Calculated properties

When Ca2BiSbO6 (space group R-3) is calculated with hybrid DFT (HSE06), the unit cell volume (hexagonal axes, 30 atoms) is 422.6 Å³ and the volume per atom is 14.09 Å³.

When Rb3TeO3F3 (space group R3) is calculated with DFT (r2SCAN), the unit cell volume (hexagonal axes, 30 atoms) is 571.5 Å³ and the volume per atom is 19.05 Å³.

We ran DFT-PBEsol on TiTaWAl (space group P4mm) and found that its unit cell volume is 64.55 Å³, its number of formula units Z is 1 and its volume per atom is 16.14 Å³.

When Zn2Cd3S4Te (space group I-4m2) is calculated with DFT (r2SCAN), the unit cell volume is 491.5 Å³ and the number of atoms in the cell is 20.

When Zr3Pd2PtAl3 (space group P-62m) is calculated with DFT (r2SCAN), the unit cell volume is 159.8 Å³, the number of formula units Z is 1 and the volume per atom is 17.75 Å³.

When HfTiTa2Si8 (space group Cm) is calculated with DFT (r2SCAN), the unit cell volume is 360.6 Å³ and the number of atoms in the cell is 24.

When MoZr4N5 (space group Immm) is calculated with DFT-PBEsol, the unit cell volume is 228.1 Å³ and the number of atoms in the cell is 20.

When Sr(OH)2 (space group Pnma) is calculated with rev-vdW-DF2, the unit cell volume is 232.4 Å³ and the number of formula units Z is 4.

We ran SG4 on TiV2W (space group Immm) and found that its unit cell volume (8 atoms) is 116.2 Å³.

We ran DFT (LDA) on BaGa2Si2 (space group P-3m1) and found that its unit cell volume is 114.7 Å³ and its number of formula units Z is 1.

When NiSi (space group Fm-3m) is calculated with GFN1-xTB (tight binding), the unit cell volume (8 atoms) is 116.1 Å³.

We ran DFT (r2SCAN) on CoNiAs (space group P4/nmm) and found that its unit cell volume (6 atoms) is 73.02 Å³.

We ran DFT (r2SCAN) on SnF4 (space group I4/mmm) and found that its unit cell volume is 131.1 Å³ and its number of formula units Z is 2.

When Hf6PtSe2 (space group P-62m) is calculated with DFT-PBEsol, the unit cell volume (9 atoms) is 171.1 Å³.

We ran MACE-MPA-0 (machine-learned potential) on ordered Zr0.25Ti0.75Si (space group Cm) and found that its unit cell volume is 250.0 Å³, its number of atoms in the cell is 16 and its volume per atom is 15.62 Å³.

When Ir2ZnC2 (space group I4/mmm) is calculated with DFT-PBE, the unit cell volume is 120.9 Å³ and the number of formula units Z is 2.

We ran vdW-DF3-opt1 on InSeBr (space group P3m1) and found that its unit cell volume is 83.47 Å³ and its number of atoms in the cell is 3.

When Mg2ZnCd3S2Se4 (space group P1) is calculated with PET-OMat-S+D3(BJ) (machine-learned potential), the unit cell volume (Z = 1) is 304.9 Å³ and the volume per atom is 25.41 Å³.

We ran GFN1-xTB (tight binding) on NbMoS2Se2 (space group Pm) and found that its unit cell volume is 213.0 Å³ and its number of atoms in the cell is 12.

When Zr3NbSi4 (space group Pm) is calculated with DFT (r2SCAN), the unit cell volume is 136.2 Å³ and the number of formula units Z is 1.

We ran PET-OMat-S (machine-learned potential) on MnPd4 (space group I4/m) (remark: not the ground state) and found that its unit cell volume (10 atoms) is 152.1 Å³.

When CaCl2-type RuO2 is calculated with DFT (r2SCAN), the unit cell volume (Z = 2) is 62.35 Å³ and the volume per atom is 10.39 Å³.

We ran r²SCAN+U on KFeO2 (space group Pbca) and found that its unit cell volume (Z = 16) is 999.7 Å³ and its volume per atom is 15.62 Å³.

When YNiSi (space group I41md) is calculated with DFT-PBEsol, the unit cell volume is 211.3 Å³ and the number of atoms in the cell is 12.